Calculated properties

Ni$_{4}$Zn$_{3}$Al (space group I4/mmm) (at 2.5 GPa) was studied in GGA-PBEsol (remark: without LO-TO splitting), where its maximum zone-center phonon frequency (no LO-TO splitting) equals 343 cm-1.
AuAlSe$_{2}$ (space group I-42d) was studied in r²SCAN (remark: without LO-TO splitting), where its maximum zone-center phonon frequency (no LO-TO splitting) equals 351 cm-1.
ScAs$_{3}$Se$_{6}$ (space group R3m) was studied in r2SCAN+D3(BJ) (remark: without LO-TO splitting), where its maximum zone-center phonon frequency (no LO-TO splitting) equals 302 cm-1.
Within r²SCAN, Hf2Ti2O (space group P4/mmm) (+2% uniaxial strain along [110]) (remark: doubtful; without LO-TO splitting) is found to have a maximum zone-center phonon frequency (no LO-TO splitting) of 484 cm-1.
Within r²SCAN, Cs2PdTe2 (space group Immm) (remark: without LO-TO splitting) is found to have a maximum zone-center phonon frequency (no LO-TO splitting) of 189 cm-1.
HfTi3V8N4 (space group I4mm) was studied in PET-OMat-S (machine-learned potential) (remark: without LO-TO splitting), where its maximum zone-center phonon frequency (no LO-TO splitting) equals 634 cm-1.
Within GGA-PBEsol, cadmium germanium phosphide (space group I-42d) (on the lattice of CdGeAs2) (remark: without LO-TO splitting) is found to have a maximum zone-center phonon frequency (no LO-TO splitting) of 314 cm-1.
Within r²SCAN, BaNdInO$_{4}$ (space group P2$_{1}$/c) (remark: without LO-TO splitting) is found to have a maximum zone-center phonon frequency (no LO-TO splitting) of 668 cm-1.
Within MACE-MPA-0 (machine-learned potential), HfSn$_{3}$Zr$_{4}$N$_{2}$ (space group Fmmm) (remark: without LO-TO splitting) is found to have a maximum zone-center phonon frequency (no LO-TO splitting) of 653 cm-1.
Within MACE-MPA-0 (machine-learned potential), SrLaO$_{4}$ (space group Cm) (remark: without LO-TO splitting) is found to have a maximum zone-center phonon frequency (no LO-TO splitting) of 958 cm-1.
Within r²SCAN, LGSe (space group P-4m2) (remark: without LO-TO splitting) is found to have a maximum zone-center phonon frequency (no LO-TO splitting) of 376 cm-1.
Within PET-MAD-S 1.6+D3(BJ) (machine-learned potential), C$_{2}$F$_{6}$S (space group P2$_{1}$/m) (at 2 GPa) (remark: without LO-TO splitting) is found to have a maximum zone-center phonon frequency (no LO-TO splitting) of 1800 cm-1.